{"compound": "ScOBr", "space_group": "Pmmn", "system": "at 300 K", "method": "r2SCAN+rVV10", "median group speed of heat-carrying modes in the direction of poorest heat conduction [km s⁻¹]": 1.5, "median phonon scattering time for heat-carrying modes in the direction of poorest heat conduction [ps]": 23}
{"compound": "BaSbO2Cl", "space_group": "Cmcm", "system": "at 600 K", "method": "r2SCAN meta-GGA", "median speed of the phonons responsible for heat conduction along the easiest heat-flow direction [km s⁻¹]": 2.4, "median phonon lifetime (heat-carrying modes, κ_max direction) [ps]": 3.7}
{"compound": "La3BiO3", "space_group": "C2/m", "system": "at 300 K", "method": "r2SCAN meta-GGA", "median speed of the phonons responsible for heat conduction along the easiest heat-flow direction [km s⁻¹]": 1.6, "median phonon lifetime (heat-carrying modes, κ_max direction) [ps]": 11}
{"compound": "Mn2SrP2", "space_group": "I4/mmm, No. 139", "system": "at 600 K", "method": "r2SCAN meta-GGA", "median speed of the phonons responsible for heat conduction along the easiest heat-flow direction [km s⁻¹]": 1.9, "median phonon lifetime (heat-carrying modes, κ_max direction) [ps]": 2.6}